Crystal, Space group, Method, Total spin moment [μB per formula unit]
CrO6Sr2Tc, "R-3, No. 148", r2SCAN+U, 1.0
As4Ba2Cd2Ce, "R-3m, No. 166", r2SCAN, 0.00